Simulation summary

GaO<sub>3</sub>Y in C2/c, no. 15 was studied in DFT (r2SCAN), where its bandgap pressure coefficient α<sub>P</sub> equals 58.8 meV/GPa, its calculated dE_g/d ln V equals -6.78 eV, its calculated derivative of the smallest direct gap with respect to ln V equals -7.19 eV and its modulus of hydrostatic compression equals 115 GPa.
the BaO<sub>3</sub>Zn<sub>2</sub>(001) surface in Immm, no. 71 (BaO termination above Zn, from the bulk band edges) was studied in hybrid DFT (HSE06), where its conduction band minimum below the vacuum level equals 0.53 eV.
Within hybrid DFT (HSE06), the dibarium trisilicate(001) surface in P2<sub>1</sub>, no. 4 (O termination above Ba, from the bulk band edges) is found to have a surface IP of 6.35 eV.
Within MS-B86bl, cubic CMn3Zn in Pm-3m ((110) plane strained biaxially by +2.4%) is found to have a volume of 12.7 Å^3/atom.
Within DFT (r2SCAN), EuMn<sub>2</sub>P<sub>2</sub> in P-3m1, no. 164 is found to have a CIE L* of 65, a CIE a* of 0.00, a CIELAB yellow-blue coordinate b* of -2 and a colour coordinate C* (CIELAB) of 2.
a-Si<sub>0.68</sub>Al<sub>0.32</sub>O<sub>1.84</sub> was studied in r2SCAN with HSE06's shift (remark: a learned potential made the glass), where its calculated band gap energy by the Tauc method equals 6.574 eV and its n (λ = 633 nm) equals 1.496.
Within hybrid DFT (HSE06), Ce on Hf's site in amorphous La2Hf2O7 (remark: this method missed its lab check; a learned potential made the glass) is found to have a site-to-site standard deviation of the vertical transition level (+1 → 0) relative to the valence band maximum of 0.19 eV, a site-to-site standard deviation of the vertical transition level (0 → -1) relative to the valence band maximum of 0.45 eV and a site-to-site standard deviation of the vertical transition level (-1 → 0) relative to the valence band maximum of 0.41 eV.
Within r2SCAN+rVV10, a-Si<sub>0.63</sub>C<sub>0.37</sub> (2.449 g/cc) (remark: a learned potential made the glass) is found to have an E of 167.798 GPa, an average distance between bonded atoms of 2.036 Å, an energy of formation ΔE<sub>f</sub> of 0.261 eV atom⁻¹ and a p of -5.330 GPa.
Within the study of a defect in HSE06 (with r2SCAN+rVV10's lattice and size correction), the point defect Ru<sub>Al</sub> in AlGa<sub>7</sub>Sb<sub>8</sub> in F-43m, no. 216 is found to have an E<sub>C</sub> − E<sub>D</sub> (HSE06) of 0.68 eV, a HSE06 acceptor ionisation energy of the defect, measured from the top of the valence band of 0.67 eV and a HSE06 ionization energy of the deepest defect level, measured from the nearer band edge of 0.26 eV.
Within DFT (r2SCAN), Ru<sub>2</sub>Sc in Fd-3m, no. 227 is found to have a shear modulus of 44.1 GPa, an E of 123 GPa, a Poisson ratio of 0.40, a density ρ of 8.46 g/cm3, a modulus of hydrostatic compression of 201 GPa and a universal anisotropic index of 1.9.
lithium niobite in P6<sub>3</sub>/mmc, no. 194 (+2% (10-10) biaxial strain) was studied in r2SCAN+D3(BJ)-ATM, where its lowest zone-center optical phonon frequency (negative if imaginary) equals 62.81 cm^-1, its average ε<sub>∞</sub> equals 8.257 and its polarization-averaged long-wavelength refractive index equals 2.873.
Within DFT (r2SCAN), CoGePt<sub>2</sub> in Fmmm, no. 69 is found to have a calculated energy gap including spin-orbit interaction of 0.00 eV.